According to r2SCAN+rVV10, NaCl-type cerium arsenide has a shear modulus of 47.4 GPa, a Young's modulus of 114 GPa, a Poisson ratio of 0.20, a density of 6.44 g/cm³, a hydrostatic bulk modulus of 63.5 GPa and a universal anisotropy index of 0.94.
According to DFT-r2SCAN, hexagonal Nb3VSe6 (niobium vanadium selenide) (#182) has a shear modulus of 62.3 GPa, a Young's modulus of 149 GPa, a Poisson ratio of 0.19, a density of 6.56 g/cm³, a hydrostatic bulk modulus of 80.3 GPa and a universal anisotropy index of 0.08.
According to DFT-r2SCAN, tetragonal Nb2RuB2 (niobium ruthenium boride) (#128) has a shear modulus of 161 GPa, a Young's modulus of 406 GPa, a Poisson ratio of 0.26, a density of 8.64 g/cm³, a hydrostatic bulk modulus of 283 GPa and a universal anisotropy index of 0.16.
At the DFT-r2SCAN level, hexagonal intermetallic Sc3Ir2In3 (#189) shows a shear modulus of 47 GPa and a Young's modulus of 124 GPa.
At the DFT-r2SCAN level, NdFeB4 (Pbam) shows a shear modulus of 163 GPa and a Young's modulus of 365 GPa.
According to DFT-r2SCAN, Gd2Si2O7 (C2/m) has a shear modulus of 54.9 GPa, a Young's modulus of 146 GPa, a Poisson ratio of 0.33, a density of 5.41 g/cm³, a hydrostatic bulk modulus of 137 GPa and a universal anisotropy index of 2.1. Experiment gives Gd2Si2O7 (Pna21) a density of 5.33 g/cm³ (directly measured density).
At the DFT-r2SCAN level, YMgCu (C2/m) shows a shear modulus of 20.0 GPa, a Young's modulus of 53.8 GPa, a Poisson ratio of 0.35, a density of 4.50 g/cm³, a hydrostatic bulk modulus of 58.7 GPa and a universal anisotropy index of 5.2.
According to r2SCAN+rVV10, monoclinic Sc5PTe5 (#12) has a shear modulus of 41.2 GPa, a Young's modulus of 101 GPa, a Poisson ratio of 0.23, a density of 5.26 g/cm³, a hydrostatic bulk modulus of 61.9 GPa and a universal anisotropy index of 0.54.
According to r2SCAN+rVV10, tetragonal Cu3SbTe4 (#121) has a shear modulus of 21.0 GPa, a Young's modulus of 56.1 GPa, a Poisson ratio of 0.34, a density of 6.23 g/cm³, a hydrostatic bulk modulus of 57.1 GPa and a universal anisotropy index of 0.60.
At the DFT-r2SCAN level, orthorhombic NbVMo2B4 (niobium vanadium molybdenum boride) (#38) shows a shear modulus of 211 GPa, a Young's modulus of 513 GPa, a Poisson ratio of 0.22, a density of 7.67 g/cm³, a hydrostatic bulk modulus of 300 GPa and a universal anisotropy index of 0.07.
At the DFT-PBEsol level, Zr5Sb3S (P63/mcm) shows a shear modulus of 66 GPa and a Young's modulus of 169 GPa.
According to DFT-r2SCAN, tetragonal intermetallic YNb2Al4 (#139) has a shear modulus of 82.1 GPa, a Young's modulus of 200 GPa, a Poisson ratio of 0.22, a density of 4.90 g/cm³, a hydrostatic bulk modulus of 120 GPa and a universal anisotropy index of 0.21.
According to DFT-r2SCAN, tetragonal intermetallic Y2MgIn9 (#123) has a shear modulus of 14.1 GPa, a Young's modulus of 38.9 GPa, a Poisson ratio of 0.38, a density of 6.99 g/cm³, a hydrostatic bulk modulus of 55.1 GPa and a universal anisotropy index of 0.60.
At the DFT-r2SCAN level, tetragonal intermetallic MgRh5Al4 (#123) shows a shear modulus of 113 GPa, a Young's modulus of 283 GPa, a Poisson ratio of 0.25, a density of 7.97 g/cm³, a hydrostatic bulk modulus of 190 GPa and a universal anisotropy index of 0.00.
According to r2SCAN+rVV10, tetragonal BaLaMn2Se5 (barium lanthanum manganese selenide) (#123) has a shear modulus of 16.8 GPa, a Young's modulus of 45.7 GPa, a Poisson ratio of 0.36, a density of 5.51 g/cm³, a hydrostatic bulk modulus of 49.7 GPa and a universal anisotropy index of 2.1.
According to r2SCAN+rVV10, triclinic NaLiV2Mo2O12 (#2) has a shear modulus of 41 GPa and a Young's modulus of 103 GPa.
At the r2SCAN+rVV10 level, Ba2AlSiP (P21/m) shows a shear modulus of 16.8 GPa, a Young's modulus of 43.1 GPa, a Poisson ratio of 0.28, a density of 3.73 g/cm³, a hydrostatic bulk modulus of 32.2 GPa and a universal anisotropy index of 1.3.
At the DFT-r2SCAN level, monoclinic Sr2Sb2O2Se3 (#12) shows a shear modulus of 21.4 GPa, a Young's modulus of 54.9 GPa, a Poisson ratio of 0.28, a density of 5.29 g/cm³, a hydrostatic bulk modulus of 40.4 GPa and a universal anisotropy index of 1.1.
At the DFT-r2SCAN level, trigonal Fe3Co4Ge2 (iron cobalt germanide) (#164) shows a shear modulus of 93.2 GPa, a Young's modulus of 238 GPa, a Poisson ratio of 0.28, a density of 8.72 g/cm³, a hydrostatic bulk modulus of 179 GPa and a universal anisotropy index of 0.94.
At the DFT-r2SCAN level, tetragonal intermetallic Sr2NiIn2Sn4 (#139) shows a shear modulus of 15.8 GPa, a Young's modulus of 43.1 GPa, a Poisson ratio of 0.36, a density of 6.63 g/cm³, a hydrostatic bulk modulus of 51.5 GPa and a universal anisotropy index of 0.43.
According to DFT-r2SCAN, orthorhombic CaScF5 (calcium scandium fluoride) (#71) has a shear modulus of 30.7 GPa, a Young's modulus of 81.1 GPa, a Poisson ratio of 0.32, a density of 2.68 g/cm³, a hydrostatic bulk modulus of 72.1 GPa and a universal anisotropy index of 7.9.
At the r2SCAN+rVV10 level, PtSO4 (Ibam) shows a shear modulus of 31.7 GPa, a Young's modulus of 81.7 GPa, a Poisson ratio of 0.29, a density of 6.53 g/cm³, a hydrostatic bulk modulus of 37.2 GPa and a universal anisotropy index of 8.7.
At the r2SCAN+U level, Zn3Al4Cr2O12 (C2/m) shows a shear modulus of 101 GPa, a Young's modulus of 261 GPa, a Poisson ratio of 0.29, a density of 4.88 g/cm³, a hydrostatic bulk modulus of 207 GPa and a universal anisotropy index of 0.53.
At the DFT-r2SCAN level, tetragonal Cu2MgSiS4 (#121) shows a shear modulus of 32 GPa and a Young's modulus of 86 GPa.